1. orthorhombic ScPrO$_3$: r2SCAN meta-GGA (remark: 4f moments left out) total spin moment 0.00 μB per formula unit
2. Y3BiS6 [Ia-3]: r2SCAN meta-GGA total spin moment 0.00 μB per formula unit
3. NaOCN [R3m]: rev-vdW-DF2 total spin moment 0.00 μB per formula unit
4. Zr$_2$ScN$_2$ [R$\bar{3}$m]: r2SCAN meta-GGA total spin moment 0.46 μB per formula unit
5. CrBaSi$_2$O$_6$ [I4/mmm]: r²SCAN+U total spin moment 0.00 μB per formula unit
6. Gd$_2$CI [R$\bar{3}$m]: r2SCAN meta-GGA total spin moment 14.78 μB per formula unit
7. Sn$_3$Zn$_2$O$_8$ [P6$_3$mc]: r2SCAN meta-GGA total spin moment 0.00 μB per formula unit
8. In$_2$Se$_7$ [P2$_1$2$_1$2$_1$]: r²SCAN+rVV10 total spin moment 0.00 μB per formula unit
9. Bi$_2$AgO$_2$I$_3$ [C222$_1$]: r²SCAN+rVV10 total spin moment 0.00 μB per formula unit
10. Sc$_3$B$_4$C [C2/m]: r2SCAN meta-GGA (remark: the magnetic order is undecided) total spin moment 0.11 μB per formula unit
11. VTaSe4 [P-6m2]: PBE+D3(BJ) (remark: another spin order may be lower) total spin moment 1.00 μB per formula unit
12. Al$_2$GaIr$_4$RbGe [P4/nmm]: r²SCAN+rVV10 total spin moment 0.00 μB per formula unit
13. HgBr2 [Cmc21]: r²SCAN+D4 total spin moment 0.00 μB per formula unit
14. Pt$_3$Hf$_3$Sb$_4$ [I$\bar{4}$3d]: HSEsol total spin moment 0.00 μB per formula unit
15. AlGa$_8$Be$_6$Si$_6$B$_3$N$_{24}$ [P1]: HSEsol total spin moment 0.00 μB per formula unit
16. CoNbSi [Pnma]: r2SCAN meta-GGA total spin moment 0.00 μB per formula unit